DFT results

Calculations on trigonal CaPtIrO₆ [P3̄1c, #163] with r2SCAN + SOC (remark: may be wrong, to judge by measurements) yield a MAE of 23 meV per magnetic atom.
With r²SCAN, we obtain for tetragonal Nb₄FeNi [P4/mcc, #124] a 4d orbital population per Nb atom (occupied states) of 4.3, a mean energy of the filled niobium 4d states measured from the Fermi level of -2.11 eV, a 3d orbital population per Fe atom (occupied states) of 6.7, a mean energy of the filled iron 3d states measured from the Fermi level of -2.51 eV, a 3d orbital population per Ni atom (occupied states) of 8.7 and a mean energy of the filled nickel 3d states measured from the Fermi level of -2.75 eV.